Simulation summary

La4Ga2Ge5 (space group P2/m) by r2SCAN => states at the Fermi level 0.34 per eV per atom
AgIr2O6 (space group P-31m) by r2SCAN => states at the Fermi level 0.45 per eV per atom
La2PtGa10 (space group I4/mmm, #139) by r2SCAN => states at the Fermi level 0.21 per eV per atom
Hf2Rh3Sn2 (space group R3m) by r2SCAN => states at the Fermi level 0.46 per eV per atom
Sc2InIrO8 (space group Cmmm, #65) by r2SCAN => states at the Fermi level 0.16 per eV per atom
Ba3In5 (space group Cmcm) by r2SCAN => states at the Fermi level 0.38 per eV per atom
Co2PdTe6 (space group P-31m, #162) by r2SCAN+rVV10 => states at the Fermi level 0.45 per eV per atom
Zr3NiRh2 (space group Cmmm, #65) by r2SCAN => states at the Fermi level 0.97 per eV per atom
Sc7Ga2Te2 (space group Imm2, #44) by r2SCAN => states at the Fermi level 0.58 per eV per atom
Zr3Ni4Si4 (space group Immm) by r2SCAN => states at the Fermi level 0.20 per eV per atom
SrAuAl6 (space group P4/mmm, #123) by r2SCAN => states at the Fermi level 0.21 per eV per atom
HfPt12Sn3 (space group P4/mmm, #123) by r2SCAN => states at the Fermi level 0.26 per eV per atom
Mn2Pd3In (space group Cmmm, #65) by r2SCAN => states at the Fermi level 0.30 per eV per atom
CaMn4Se8 (space group R-3m) by r2SCAN => states at the Fermi level 0.51 per eV per atom
Nb2AuSn (space group I4/mmm, #139) by r2SCAN => states at the Fermi level 0.30 per eV per atom
Rh6Ge2Si (space group P-62m, #189) by r2SCAN => states at the Fermi level 0.81 per eV per atom
Mn5As (space group C2/m, #12) by r2SCAN => states at the Fermi level 0.59 per eV per atom
Y3Ni2Ga2 (space group Pbcm, #57) by r2SCAN => states at the Fermi level 0.76 per eV per atom
CoIn (space group P6/mmm) by r2SCAN => states at the Fermi level 0.53 per eV per atom
VRuIrPt (space group Pmmm, #47) by r2SCAN => states at the Fermi level 0.43 per eV per atom
Y2RuSn2 (space group C2/m) by r2SCAN => states at the Fermi level 0.46 per eV per atom
GdAg2Si2 (space group I4/mmm, #139) by r2SCAN => states at the Fermi level 0.20 per eV per atom
Cs2AgI (space group Cmcm, #63) by r2SCAN+rVV10 => states at the Fermi level 0.11 per eV per atom
Cu2NiSi (space group I-4m2, #119) by r2SCAN => states at the Fermi level 0.39 per eV per atom
Ir4SnBi12 (space group Im-3) by r2SCAN+rVV10 => states at the Fermi level 0.31 per eV per atom
HfNb2Pd9 (space group I4/mmm) by r2SCAN => states at the Fermi level 0.36 per eV per atom
Ca2PtCuN (space group P4/mmm) by r2SCAN => states at the Fermi level 0.096 per eV per atom
PdAg2Bi (space group F-43m, #216) by r2SCAN => states at the Fermi level 0.26 per eV per atom
Zr2GeSb (space group R-3m, #166) by r2SCAN => states at the Fermi level 0.50 per eV per atom
YMg2Sb2 (space group P-3m1, #164) by r2SCAN+rVV10 => states at the Fermi level 0.34 per eV per atom
CuAgZn2 (space group P4/mmm, #123) by r2SCAN => states at the Fermi level 0.22 per eV per atom
BaAu4Bi4 (space group P42/nmc) by r2SCAN+rVV10 => states at the Fermi level 0.46 per eV per atom